At the r2SCAN meta-GGA level, Mg6ZnIn (space group P4/mmm) shows a reflectance (450 nm) of 84 %, a reflectance (550 nm) of 83 %, a reflectance (633 nm) of 88 % and a reflectance (650 nm) of 89 %.
According to r2SCAN meta-GGA, Mg2Pd8In (space group C2/m) has a reflectance (450 nm) of 55 %, a reflectance (550 nm) of 59 %, a reflectance (633 nm) of 62 % and a reflectance (650 nm) of 62 %.
At the r2SCAN meta-GGA level, CaPt4Si12 (space group Im-3, No. 204) shows a reflectance (450 nm) of 43 %, a reflectance (550 nm) of 42 %, a reflectance (633 nm) of 51 % and a reflectance (650 nm) of 54 %.
According to r2SCAN+rVV10, La6PSe5 (space group C2/m, No. 12) has a reflectance (450 nm) of 16 %, a reflectance (550 nm) of 13 %, a reflectance (633 nm) of 17 % and a reflectance (650 nm) of 23 %.
According to r2SCAN meta-GGA, La3RuGa3Ge2 (space group P-62m, No. 189) has a reflectance (450 nm) of 55 %, a reflectance (550 nm) of 54 %, a reflectance (633 nm) of 50 % and a reflectance (650 nm) of 50 %.
According to r2SCAN meta-GGA, Zr4C2Bi (space group R-3m) has a reflectance (450 nm) of 37 %, a reflectance (550 nm) of 45 %, a reflectance (633 nm) of 53 % and a reflectance (650 nm) of 53 %.
According to r2SCAN+rVV10, Y8CP3Te4 (space group R-3m) has a reflectance (450 nm) of 30 %, a reflectance (550 nm) of 31 %, a reflectance (633 nm) of 31 % and a reflectance (650 nm) of 31 %.
According to r2SCAN meta-GGA, MgRh2Ir (space group Cmmm, No. 65) has a reflectance (450 nm) of 67 %, a reflectance (550 nm) of 75 %, a reflectance (633 nm) of 76 % and a reflectance (650 nm) of 76 %.
At the r2SCAN meta-GGA level, CaPd8Cu4 (space group I4/mmm, No. 139) shows a reflectance (450 nm) of 52 %, a reflectance (550 nm) of 56 %, a reflectance (633 nm) of 57 % and a reflectance (650 nm) of 57 %.
At the r2SCAN meta-GGA level, Nb6MoRu (space group Pm-3, No. 200) shows a reflectance (450 nm) of 65 %, a reflectance (550 nm) of 68 %, a reflectance (633 nm) of 66 % and a reflectance (650 nm) of 66 %.
According to r2SCAN meta-GGA, Y5PdCu4 (space group P4/mmm, No. 123) has a reflectance (450 nm) of 33 %, a reflectance (550 nm) of 38 %, a reflectance (633 nm) of 53 % and a reflectance (650 nm) of 58 %.
According to r2SCAN meta-GGA, Y3Mg3RhIrCu (space group P-6, No. 174) has a reflectance (450 nm) of 58 %, a reflectance (550 nm) of 60 %, a reflectance (633 nm) of 58 % and a reflectance (650 nm) of 59 %.
At the r2SCAN meta-GGA level, SrMg11Pt (space group C2/m, No. 12) shows a reflectance (450 nm) of 75 %, a reflectance (550 nm) of 76 %, a reflectance (633 nm) of 77 % and a reflectance (650 nm) of 78 %.
At the r2SCAN meta-GGA level, Ca8Mg (space group I4/mmm, No. 139) shows a reflectance (450 nm) of 70 %, a reflectance (550 nm) of 78 %, a reflectance (633 nm) of 79 % and a reflectance (650 nm) of 79 %.
According to r2SCAN meta-GGA, LaYIrPd (space group F-43m, No. 216) has a reflectance (450 nm) of 47 %, a reflectance (550 nm) of 47 %, a reflectance (633 nm) of 50 % and a reflectance (650 nm) of 51 %.
According to r2SCAN meta-GGA, Zr4InSn (space group P4/mcc, No. 124) has a reflectance (450 nm) of 44 %, a reflectance (550 nm) of 52 %, a reflectance (633 nm) of 51 % and a reflectance (650 nm) of 51 %.
According to r2SCAN meta-GGA, SrY5In6 (space group Immm, No. 71) has a reflectance (450 nm) of 62 %, a reflectance (550 nm) of 61 %, a reflectance (633 nm) of 58 % and a reflectance (650 nm) of 58 %.
According to r2SCAN meta-GGA, HfRh5As (space group P4/mmm, No. 123) has a reflectance (450 nm) of 60 %, a reflectance (550 nm) of 53 %, a reflectance (633 nm) of 51 % and a reflectance (650 nm) of 50 %.
At the r2SCAN meta-GGA level, Zr5Al3P (space group P6_3/mcm, No. 193) shows a reflectance (450 nm) of 47 %, a reflectance (550 nm) of 51 %, a reflectance (633 nm) of 52 % and a reflectance (650 nm) of 54 %.
At the r2SCAN meta-GGA level, YScPdZn (space group F-43m) shows a reflectance (450 nm) of 24 %, a reflectance (550 nm) of 42 %, a reflectance (633 nm) of 55 % and a reflectance (650 nm) of 56 %.
At the r2SCAN meta-GGA level, LaMg4Ag5 (space group P4/mmm) shows a reflectance (450 nm) of 77 %, a reflectance (550 nm) of 73 %, a reflectance (633 nm) of 71 % and a reflectance (650 nm) of 71 %.
At the r2SCAN meta-GGA level, RhZnGe (space group I4/mmm) shows a reflectance (450 nm) of 52 %, a reflectance (550 nm) of 53 %, a reflectance (633 nm) of 49 % and a reflectance (650 nm) of 48 %.
At the r2SCAN meta-GGA level, PdAu (space group Pm-3m, No. 221) shows a reflectance (450 nm) of 52 %, a reflectance (550 nm) of 61 %, a reflectance (633 nm) of 66 % and a reflectance (650 nm) of 67 %.
According to r2SCAN meta-GGA, BaRh2Al3 (space group Cmcm, No. 63) has a reflectance (450 nm) of 48 %, a reflectance (550 nm) of 49 %, a reflectance (633 nm) of 56 % and a reflectance (650 nm) of 56 %.